Computed values

Calculations on trigonal MgZr2Br6 in P-3m1, No. 164 with rev-vdW-DF2 yield a net magnetic moment of 0.00 μB/formula unit.
Calculations on trigonal W2V2SSe7 in P3m1, No. 156 with rVV10 (remark: another spin order may be lower) yield a net magnetic moment of 1.82 μB/formula unit.
Calculations on monoclinic Ni3MoO6 in C2, No. 5 with r2SCAN+U yield a net magnetic moment of 0.00 μB/formula unit.
Calculations on orthorhombic Al4CS4 in Cmc21, No. 36 with r²SCAN yield a net magnetic moment of 0.00 μB/formula unit.